First-principles data

Crystal; Theory; Remark; Result
β-Al0.75Ga1.25O3/β-Al0.5Ga1.5O3 on β-Al1.5Ga0.5O3(−201); a dielectric-dependent hybrid+SOC; -; "conduction band lineup (β-Al0.5Ga1.5O3 measured from β-Al0.75Ga1.25O3) -0.256 eV; computed band gap E_g of β-Al0.75Ga1.25O3 6.10 eV; computed band gap E_g of β-Al0.5Ga1.5O3 5.75 eV"
Si0.28125Ge0.71875/Si0.8125Ge0.1875 on Si0.75Ge0.25(001); HSE06+SOC; -; "conduction band lineup (Si0.8125Ge0.1875 measured from Si0.28125Ge0.71875) -0.272 eV; valence band lineup (Si0.28125Ge0.71875 measured from Si0.8125Ge0.1875) 0.528 eV; computed band gap E_g of Si0.28125Ge0.71875 0.750 eV; computed band gap E_g of Si0.8125Ge0.1875 1.007 eV"
AlAs0.9375P0.0625/In0.3125Ga0.6875As0.125P0.875 on GaAs(001); HSE06+SOC; -; "conduction band lineup (In0.3125Ga0.6875As0.125P0.875 measured from AlAs0.9375P0.0625) 0.086 eV; valence band lineup (AlAs0.9375P0.0625 measured from In0.3125Ga0.6875As0.125P0.875) -0.230 eV; computed band gap E_g of AlAs0.9375P0.0625 1.987 eV; computed band gap E_g of In0.3125Ga0.6875As0.125P0.875 1.842 eV"
In0.5625Ga0.4375As0.875P0.125/In0.0625Al0.9375As on InP(001); HSE06+SOC; -; "conduction band lineup (In0.0625Al0.9375As measured from In0.5625Ga0.4375As0.875P0.125) 0.638 eV; valence band lineup (In0.5625Ga0.4375As0.875P0.125 measured from In0.0625Al0.9375As) 0.315 eV; computed band gap E_g of In0.5625Ga0.4375As0.875P0.125 0.707 eV; computed band gap E_g of In0.0625Al0.9375As 1.66 eV"
Sr0.5Ca0.5HfO3/KNbO3 on AgTa0.25Nb0.75O3(001); a dielectric-dependent hybrid+SOC; this method failed a lab check: barrier for electrons; conduction band lineup (KNbO3 measured from Sr0.5Ca0.5HfO3) -3.080 eV
In0.125Al0.6875Ga0.1875As/InP on InP(001); HSE06+SOC; -; "conduction band lineup (InP measured from In0.125Al0.6875Ga0.1875As) -0.499 eV; valence band lineup (In0.125Al0.6875Ga0.1875As measured from InP) 0.218 eV; computed band gap E_g of In0.125Al0.6875Ga0.1875As 1.665 eV; computed band gap E_g of InP 1.384 eV"
In0.8125Al0.1875Sb/InAs0.125Sb0.875 on In0.8125Al0.1875Sb(001); HSE06+SOC; a layer has next to no gap; "conduction band lineup (InAs0.125Sb0.875 measured from In0.8125Al0.1875Sb) -0.383 eV; valence band lineup (In0.8125Al0.1875Sb measured from InAs0.125Sb0.875) -0.052 eV; computed band gap E_g of In0.8125Al0.1875Sb 0.423 eV; computed band gap E_g of InAs0.125Sb0.875 -0.013 eV"
Si0.875Sn0.125/Ge on Si0.25Ge0.75(001); HSE06+SOC; -; "conduction band lineup (Ge measured from Si0.875Sn0.125) 0.443 eV; valence band lineup (Si0.875Sn0.125 measured from Ge) -0.508 eV; computed band gap E_g of Si0.875Sn0.125 0.768 eV; computed band gap E_g of Ge 0.704 eV"